[DFT (r2SCAN)] tetragonal intermetallic Sc2MgSn2 in P4/mbm: volume per atom = 23 Å3/atom